Simulation summary

Sr3TeO6 (R-3) was studied in r2SCAN, where its energy above the hull (EAH) equals 37 meV per atom, its crystal binding energy relative to isolated atoms equals 4.99 eV/atom, its theoretical density equals 4.98 g cm⁻³ and its E$_{form}$ (SOC) equals -2.514 eV/atom.
Within r2SCAN, Cu$_6$Pd$_5$Pt (Cmmm) is found to have a palladium 4d density of states at the Fermi energy per eV per palladium atom of 0.61, a platinum 5d density of states at the Fermi energy per eV per platinum atom of 1.03 and a copper 3d density of states at the Fermi energy per eV per copper atom of 0.52.